crystal  symmetry  case  functional  remark  result
PoSe₃  No. 229  -  r2SCAN+SOC  doubtful: it includes the strain energy of another functional's geometry  ΔE_mix vs. Pm-3m Po and Pm-3m Se -25.28 meV per atom
AlSiCN  No. 156  mobile holes (h⁺)  r2SCAN with spin–orbit coupling  -  Seebeck coefficient at 600 K and a carrier concentration of 1e+18 cm⁻³ 694 uV/K; Seebeck coefficient at 600 K and a carrier concentration of 1e+19 cm⁻³ 496 uV/K; Seebeck coefficient at 600 K and a carrier concentration of 1e+20 cm⁻³ 300 uV/K; Seebeck coefficient at 600 K and a carrier concentration of 1e+21 cm⁻³ 121 uV/K
CuAl(Te₁₋ₓSeₓ)₂ (x = 0.104)  No. 122  random mixed crystal  r2SCAN+rVV10  -  energy of mixing 7.4 meV per atom; regular solution parameter Ω 0.159 eV per shared site; density 5.28 g/cm3; relative volume deviation from Vegard's law 0.0 %
Sr₂Rh₄Sb₃  No. 64  -  r²SCAN  -  average atomic basin volume of strontium from Bader analysis 17.5 Å^3; average atomic basin volume of rhodium from Bader analysis 20.9 Å^3; average atomic basin volume of antimony from Bader analysis 22.5 Å^3
Rb₄PdP₂S₈  No. 2  -  r2SCAN+rVV10  -  electron DOS mass mde 8.9 m0; effective DOS Nc (T = 300 K) 6.6e+20 cm^-3; energy separation to the next conduction band 0.92 eV; effective hole mass 3.0 m0; density-of-states mass md* for holes 3.4 m0; Nv at 300 K 1.6e+20 cm^-3
Sr₂Cu₆Sb₅  No. 139  -  r²SCAN  -  absorption cross section per unit volume of a small sphere in water from 400 to 700 nm 13 μm²/μm³; absorption cross section per unit volume of a small sphere in water from 700 to 1350 nm 5.3 μm²/μm³
Na₂PbUF₈  No. 47  -  r2SCAN+U  -  net spin moment 0.0 μB/atom
Au₂SnSb  No. 47  -  r²SCAN  -  ε″ (interband, 0.5 eV) 49; ε″ (interband, 0.75 eV) 31; ε″ (interband, 1 eV) 30; ε″ (interband, 1.25 eV) 27; ε″ (interband, 1.5 eV) 25; ε″ (interband, 2 eV) 25
CuGa2Te3I  Cm  -  HSE06  -  calculated smallest direct gap 1.37 eV; calculated band gap including spin-orbit coupling 1.14 eV; calculated min. direct gap (incl. SOC) 1.25 eV
Ba₅Sn₂As₆  No. 55  -  HSE06  -  calculated band gap 0.5 eV
Ta₂TiN₃  No. 190  -  r2SCAN-L  -  density of electronic states g(E) within roughly 0.4 eV on either side of the Fermi level 0.264 states/eV per atom
Sc6ZnAl3  P21/m  -  r²SCAN  metallic, and in good metals electrons carry most of the heat  Pugh ratio (K/G) 1.90; P-wave velocity VP 6.10 km s⁻¹; transverse sound velocity 3.39 km s⁻¹; Debye-averaged speed of sound 3.78 km s⁻¹; θD 413 K; glass limit of κ_lat 0.96 W/m-K
LaYPd₂  No. 123  -  PET-OMat-S (machine-learned potential)  -  compression modulus 77 GPa
amorphous hafnium zirconium aluminum oxide (Hf₀.₄₂Zr₀.₃₉Al₀.₁₉O₁.₉₀₅)  -  -  r²SCAN  a learned potential made the glass  low-frequency dielectric constant 20.711
Ti6GaSn  Amm2  -  r²SCAN  -  d ln μ/d ln V of the magnetic moment μ 3.10; modulus of hydrostatic compression 115 GPa
Sb₂TeI  No. 166  -  r2SCAN+rVV10  -  density 5.76 g/cm3; signed distance to the hull of all other phases (positive above) 25 meV per atom; cohesive energy (E_coh) 2.56 eV/atom